Computed values

amorphous Zr0.62W0.38 alloy by r2SCAN (remark: a learned potential made the glass) => harmonic heat capacity (500 K) 0.195 J/(g K), harmonic heat capacity (600 K) 0.195 J/(g K)
TiW(111) [bcc (111)]/ZrSe2(0001) interface by r²SCAN+rVV10 => shortest distance across 2.56 Å, interface dipole -1.81 eV